{"formula": "DyPS4", "sg": "I41/acd", "xc": "r²SCAN", "CBM effective mass [m₀]": 1.70}
{"formula": "Ba3Ga4Al2", "sg": "C2/m", "xc": "r²SCAN", "volume-normalised absorption cross-section of a small spherical particle in water over 400–700 nm [μm²/μm³]": 14, "volume-normalised absorption cross-section of a small spherical particle in water over 700–1350 nm [μm²/μm³]": 6.1}
{"formula": "TaMo7", "sg": "Cmmm", "xc": "PET-OMAD-S (machine-learned potential)", "B0 [GPa]": 250}
{"formula": "Ti4Ta2Nb", "sg": "P-1", "xc": "r²SCAN", "Fermi-level DOS including spin-orbit effects [per eV per atom]": 1.42, "spin-orbit-corrected cohesive energy E_coh [eV per atom]": 5.65}